With r2SCAN+rVV10, we obtain for Rb2SiSeS2 in C2/m a conventional cell volume of 733.0 Å³, a number of formula units Z of 4 and a volume per atom of 30.54 Å³.
With r2SCAN+U, we obtain for monoclinic potassium hexafluorocobaltate(III) in C2/m, #12 a unit cell volume of 662.4 Å³ and a number of atoms in the cell of 40.
Calculations on trigonal KNbSiO$_5$ in P$\bar{3}$m1, #164 with DFT-r2SCAN yield a unit cell volume of 231.4 Å³ and a number of atoms in the cell of 16.
With DFT-HSE06, we obtain for trigonal SrMg$_2$P$_2$ in P$\bar{3}$m1, #164 a conventional cell volume of 115.6 Å³, a number of formula units Z of 1 and a volume per atom of 23.13 Å³.